{"formula": "ZnxMg1−xAl2O4 (x = 0.375)", "sg": "Fd-3m", "case": "random solid solution", "xc": "HSE06 hybrid DFT", "calculated band gap with spin-orbit coupling [eV]": 6.59, "calculated gap bowing [eV]": 0.59}
{"formula": "ScBi3Sb2Te9", "sg": "P3m1", "xc": "MACE-MPA-0+D3(BJ) (machine-learned potential)", "formation energy [eV/atom]": -0.37}
{"formula": "SiS", "sg": "Pnma", "xc": "r2SCAN meta-GGA", "shear modulus [GPa]": 26, "Young's modulus [GPa]": 59}
{"formula": "lithium yttrium tungstate", "sg": "P2/c", "xc": "r2SCAN meta-GGA", "bulk over shear modulus": 2.43, "longitudinal sound speed [km/s]": 4.60, "transverse sound speed [km/s]": 2.37, "mean sound speed [km/s]": 2.66, "Debye temperature [K]": 344, "minimum lattice thermal conductivity [W/(m K)]": 0.98}
{"formula": "elpasolite Cs2NaYF6", "sg": "Fm-3m", "xc": "r2SCAN+rVV10", "volume [Å³/atom]": 17.9}
{"formula": "AgIn2SbTe2", "sg": "I-4m2", "case": "mobile electrons", "xc": "HSE06+SOC", "Seebeck coefficient at 900 K (doping 1e+18 per cm³) [μV/K]": -162, "Seebeck coefficient at 900 K (doping 1e+19 per cm³) [μV/K]": -138}
{"formula": "LiTaSe3", "sg": "C2", "xc": "r2SCAN shifted to the HSE06 gap", "refractive index at 589 nm (along b)": 2.48, "refractive index at 589 nm (at 8° from c)": 2.96, "refractive index at 589 nm (nearly perpendicular to the bc plane)": 3.61}
{"formula": "MgZnMnO4", "sg": "Imma", "case": "at 300 K", "xc": "r2SCAN+U", "lattice thermal conductivity within one 100 nm grain (a) [W/(m K)]": 12, "lattice thermal conductivity within one 100 nm grain (b) [W/(m K)]": 9.3, "lattice thermal conductivity within one 100 nm grain (c) [W/(m K)]": 9.1}